crystal  symmetry  system  functional  remark  result
Cu$_{6}$Hg$_{3}$As$_{4}$S$_{12}$  R3, #146  cobalt substitutional on arsenic, 9b position, fractional coordinates 0.17, 0.12, 0.99, optimal growth conditions for forming the defect  r2SCAN with HSE06 band edges  -  formation energy for E$_{F}$ in the middle of the band gap 1.38 eV
TiNbAl  P6$_{3}$/mmc, #194  [11$\bar{2}$0]–[1$\bar{1}$00] shear strain: +3.6%  HSE06  -  lowest ω$_{opt}$(Γ) (< 0 if imaginary) 127.0 cm-1
Lu$_{2}$Hf$_{2}$ZrC$_{2}$N$_{3}$  I4/mmm, #139  -  r2SCAN  -  total magnetic moment per atom 0.00 μB/atom
LaPtNi  Imma  -  HSE06  doubtful: it includes the strain energy of another functional's geometry  E$_{f}$ -0.78 eV per atom
Tl$_{2}$BiNpO$_{8}$  Cmmm, #65  -  r2SCAN  -  average volume per atom 14.7 A^3/atom
Mn$_{3}$As  Cmcm, #63  -  r2SCAN, from the optical spectrum  -  plasma frequency of the conduction electrons 2.23 eV
Hf2CN4  P-3m1  -  vdW-DF  -  effective mass of electrons 0.99 m₀
CaZn$_{2}$Sb$_{2}$  P$\bar{3}$m1, #164  aluminum substitutional on zinc, under the most favorable growth conditions for the defect  r2SCAN+rVV10 with HSE06 band edges  further charges may be stable  formation energy for E$_{F}$ in the middle of the band gap 0.61 eV
AgVF$_{6}$  P4$_{2}$/mcm, #132  -  r2SCAN with spin–orbit coupling  The undoped crystal's own electrons and holes change the coefficient by 10 μV/K or more up to 10¹⁹ per cm³ at 900 K, and the second set's often at heavier doping and lower temperature too. Those values hang on the gap, and on giving electrons and holes the same relaxation time. r2SCAN usually makes a gap too narrow. HSE06 gives these bands a gap of 2.40 eV; The holes are so heavy that they may hop rather than move in bands, which the calculation assumes  intrinsic thermopower at 600 K 815 μV/K; intrinsic thermopower at 900 K 540 μV/K
LaNb$_{2}$O$_{6}$  C2/m, #12  -  r2SCAN  -  unscreened Drude plasma frequency ħω_p 2.19 eV; lowest bare plasma energy over all polarisations 0.09 eV; energy of the lowest-lying plasmon 1.81 eV; interband absorption onset energy 1.17 eV; width of the transparency window above the plasmon 2.14 eV; solar absorptance α$_{s}$ (opaque) 74 %
I4/mmm Gd2BiO2(001) on I-42m Cu2HgSiTe4(001)  -  -  r2SCAN+rVV10 with HSE06 band edges  this method failed a lab check: a barrier's change between two metals on one substrate; 4f levels left out  n-type SBH 0.463 eV; p-type SBH 0.231 eV
AgLa₃N  Cmcm  -  r2SCAN+rVV10  -  L* 77; redness (a*) -1; yellowness (b*) 12; CIELAB chroma 12
Nd$_{2}$Zn$_{6}$Ge$_{3}$  P$\bar{6}$2m, #189  holes in the valence band  r2SCAN with spin–orbit coupling  The undoped crystal's own electrons and holes change the coefficient by 10 μV/K or more up to 10²⁰ per cm³ at 300 K, up to 10²¹ at 600 K and up to 10²¹ at 900 K, and the second set's often at heavier doping and lower temperature too. Those values, of which some even have their sign reversed, hang on the overlap, and on giving electrons and holes the same relaxation time. r2SCAN can close a real gap  Seebeck coefficient α for a doping density of 1e+18/cm³ at 600 K -16 μV/K; Seebeck coefficient α for a doping density of 1e+19/cm³ at 600 K -16 μV/K; Seebeck coefficient α for a doping density of 1e+20/cm³ at 600 K -12 μV/K; Seebeck coefficient α for a doping density of 1e+21/cm³ at 600 K 35 μV/K
InOCl  Pmmn, #59  -  r2SCAN+rVV10  -  F$_{vib}$(50 K) 48 meV atom⁻¹; F$_{vib}$(100 K) 45 meV atom⁻¹; F$_{vib}$(200 K) 30 meV atom⁻¹; F$_{vib}$(298 K) 6 meV atom⁻¹; F$_{vib}$(600 K) -106 meV atom⁻¹; F$_{vib}$(1000 K) -313 meV atom⁻¹
MnNi6Al5  Cmmm  -  r2SCAN  -  largest spin magnetic moment in an atom-centered sphere 3.68 μB
Rb4CdSb2  R-3m  -  r2SCAN+rVV10  -  average volume per atom 48.7 A^3/atom
TmAl$_{3}$C$_{3}$  P6$_{3}$/mmc, #194  -  r2SCAN shifted to the HSE06 gap  -  n(0) 2.98; optical dielectric constant 8.88; index of refraction n for 589 nm light 3.56; zero-frequency electronic birefringence Δn(0) 0.136; Δn at 589 nm 0.097; photon energy hν at the 1 per micron onset of direct absorption 1.93 eV
AuTeBr$_{8}$  P$\bar{1}$, #2  -  r2SCAN+rVV10  -  shortest Br–Br distance 2.35 Å; shortest Au–Br distance 2.43 Å; shortest Te–Br distance 2.51 Å
Cs2TlNiOF5  I4mm  -  r2SCAN+U  -  mean Bader effective charge Q$_{B}$ of Cs 0.90 e; mean Bader effective charge Q$_{B}$ of Tl 1.73 e; mean Bader effective charge Q$_{B}$ of Ni 1.48 e; mean Bader effective charge Q$_{B}$ of O -1.13 e; mean Bader effective charge Q$_{B}$ of F -0.78 e
MnGa$_{2}$Cl$_{8}$  C2/m, #12  -  HSE06  -  calculated E$_{g}$ (direct) 4.95 eV
Hf4InSn  P4/mcc  Nb substituting for Hf, 1 in 16  MACE-MPA-0 (machine-learned potential)  -  energy of substitution 0.51 eV
In$_{5}$Ga$_{2}$Bi$_{2}$  Cmce, #64  -  r2SCAN+rVV10  -  gallium 4p band centre (filled states only, Fermi level at zero) -3.77 eV; Bi 6s electron count per atom (filled states) 1.8; bismuth 6s band centre (filled states only, Fermi level at zero) -10.77 eV; Bi 6p electron count per atom (filled states) 3.1; bismuth 6p band centre (filled states only, Fermi level at zero) -2.73 eV
SrRh$_{12}$B$_{6}$  R$\bar{3}$m, #166  -  r2SCAN  -  shear modulus 86.5 GPa; Young's modulus 230 GPa; Poisson coefficient 0.33; density ρ 9.58 g cm⁻³; B 223 GPa; universal anisotropic index 0.43
Ra2LaBiO6  R-3  -  r2SCAN  -  energy above the convex hull 0.0 meV atom⁻¹; cohesive energy 5.17 eV per atom; density ρ 8.45 g cm⁻³; formation energy per atom including spin-orbit coupling -2.502 eV per atom